Task: estimate the r2SCAN result for Ti2WAl in Fm-3m.
Answer: wavelength of the reflectance dip 400 nm and dip reflectivity R_dip 47 %

Task: estimate the r2SCAN result for Al2Cu5Ga in No. 139.
Answer: wavelength of the reflectance dip 480 nm and dip reflectivity R_dip 58 %

Q: What does r2SCAN+U give for AgCuF4 in No. 140?
A: The wavelength of the reflectance dip is 660 nm and the dip reflectivity R_dip is 2 %.

Q: What does r2SCAN give for AlBiC2Ti4 in No. 187?
A: The wavelength of the reflectance dip is 480 nm and the dip reflectivity R_dip is 40 %.

Q: What does r2SCAN give for Y3Ru2 in P63/m?
A: The wavelength of the reflectance dip is 530 nm and the dip reflectivity R_dip is 54 %.

Task: estimate the r2SCAN result for RhSc6Te2 in No. 189.
Answer: wavelength of the reflectance dip 480 nm and dip reflectivity R_dip 37 %

Task: estimate the r2SCAN result for NbAlB4 in Immm.
Answer: wavelength of the reflectance dip 400 nm and dip reflectivity R_dip 40 %

Q: What does r2SCAN+rVV10 give for BaSb4Sr in No. 6?
A: The wavelength of the reflectance dip is 610 nm and the dip reflectivity R_dip is 43 %.

Task: estimate the r2SCAN result for B4CoMg in No. 55.
Answer: wavelength of the reflectance dip 420 nm and dip reflectivity R_dip 39 %

Q: What does r2SCAN give for Ir3YZr2 in No. 123?
A: The wavelength of the reflectance dip is 440 nm and the dip reflectivity R_dip is 39 %.

Q: What does r2SCAN give for BaPdZn2Ga in Imm2?
A: The wavelength of the reflectance dip is 520 nm and the dip reflectivity R_dip is 55 %.

Q: What does r2SCAN give for AuPtZn6 in No. 166?
A: The wavelength of the reflectance dip is 460 nm and the dip reflectivity R_dip is 61 %.

Q: What does r2SCAN give for Al4Sr3Zn2 in No. 12?
A: The wavelength of the reflectance dip is 440 nm and the dip reflectivity R_dip is 51 %.

Task: estimate the r2SCAN result for ZrPd2Au2 in C2/m.
Answer: wavelength of the reflectance dip 390 nm and dip reflectivity R_dip 47 %

Q: What does r2SCAN give for PbS6Ta3 in No. 193?
A: The wavelength of the reflectance dip is 520 nm and the dip reflectivity R_dip is 30 %.

Q: What does r2SCAN give for AgAu3Sr2 in No. 8?
A: The wavelength of the reflectance dip is 710 nm and the dip reflectivity R_dip is 42 %.